AlGaI4 (#33) by DFT (r2SCAN) => unit cell volume 1051 Å³, number of atoms in the cell 24, volume per atom 43.81 Å³
Ta3GaAg3KO12 (#11) by DFT (r2SCAN) => unit cell volume (Z = 2) 468.8 Å³, volume per atom 11.72 Å³
CdZn3S4 (Amm2) by DFT (r2SCAN) => unit cell volume 352.1 Å³, number of formula units Z 2
HfZr (R-3m) by DFT (LDA) => conventional cell volume (hexagonal axes) 126.6 Å³, number of formula units Z 3
TlBa2NbO6 (Fm-3m) by DFT (r2SCAN) => unit cell volume 599.6 Å³, number of atoms in the cell 40, volume per atom 14.99 Å³
AlIn2Y3 (#123) by DFT (r2SCAN) => conventional cell volume (Z = 1) 152.3 Å³, volume per atom 25.38 Å³
MgGeN2 (R3m) by DFT (PBE) => unit cell volume (hexagonal axes, 12 atoms) 148.2 Å³
Cu5SeS2 (#139) by r2SCAN+rVV10 => cell volume (16 atoms) 247.5 Å³
Ni5Ta (#10) by SevenNet-0 (machine-learned potential) => conventional cell volume (6 atoms) 70.36 Å³, volume per atom 11.73 Å³
zinc-blende hafnium monocarbide by SevenNet-l3i5+D3(BJ) (machine-learned potential) => volume of the conventional unit cell (Z = 4) 125.9 Å³
Bi2IBr5 (#1) by HSE06+D3(BJ) => volume of the unit cell 279.8 Å³, number of formula units Z 1, volume per atom 34.97 Å³
Sn4As3I (#166) by r2SCAN+rVV10 => unit cell volume (hexagonal axes) 640.3 Å³, number of atoms in the cell 24
CdEuGeS4 (#40) by vdW-DF-cx => unit cell volume 640.9 Å³, number of formula units Z 4
HgCd3Sb4P4 (#160) by hybrid DFT (HSE06) => conventional cell volume (hexagonal axes, 36 atoms) 849.0 Å³, volume per atom 23.58 Å³
Zr2HfSiO8 (#12) by DFT (r2SCAN) => cell volume (Z = 2) 273.0 Å³
GeSi3 (R3m) by Tersoff (force field) => cell volume (hexagonal axes) 247.7 Å³, number of formula units Z 3, volume per atom 20.64 Å³
BaYF5 (C2/c) by DFT (r2SCAN) => volume of the unit cell (28 atoms) 418.9 Å³, volume per atom 14.96 Å³
MnZnS2 (P4/mmm) by DFT (LDA) => cell volume V 59.48 Å³, number of formula units Z 1
Zr3Hf2Se10 (#12) by r2SCAN+D3(BJ) => unit-cell volume 762.5 Å³, number of formula units Z 2, volume per atom 25.42 Å³
NiPtGe (#129) by DFT (PBEsol) => cell volume V 80.47 Å³, number of formula units Z 2
Ag2TeO2F4 (#60) by DFT (r2SCAN) => unit cell volume 545.0 Å³, number of atoms in the cell 36
Cu4LaPO (#63) by r2SCAN+rVV10 => volume of the unit cell (28 atoms) 407.7 Å³, volume per atom 14.56 Å³
Pt3CdMgSi (#160) by hybrid DFT (HSE06) => cell volume (hexagonal axes) 292.7 Å³, number of formula units Z 3, volume per atom 16.26 Å³
wurtzite CuI (P63mc) by GFN1-xTB (tight binding) => unit-cell volume (4 atoms) 118.9 Å³, volume per atom 29.72 Å³
germanium diselenide (#122) by DFT (PBEsol) (remark: doubtful: it relaxed to a cell whose proportions differ from the given one's by over 8%) => unit-cell volume 330.5 Å³, number of formula units Z 4
In2SeS (#31) by DFT (PBE) => unit cell volume 219.3 Å³, number of formula units Z 2
AgAu2Cu2 (C2/m) by OFR2 => volume of the unit cell 148.8 Å³, number of formula units Z 2
FeSiO3 (P21/c) by DFT (r2SCAN) => unit cell volume (Z = 8) 437.2 Å³, volume per atom 10.93 Å³
Li2InBiCl6 (R-3) by DFT (r2SCAN) => volume of the unit cell (hexagonal axes) 862.2 Å³, number of atoms in the cell 30
NiThSi (#109) by r2SCAN+rVV10 => conventional cell volume 230.9 Å³, number of atoms in the cell 12
AuCuSn8 (C222) by optB88-vdW => unit-cell volume 543.0 Å³, number of formula units Z 2, volume per atom 27.15 Å³
Ca3WO6 (R-3c) by r2SCAN+U => volume of the unit cell (hexagonal axes) 817.8 Å³, number of formula units Z 6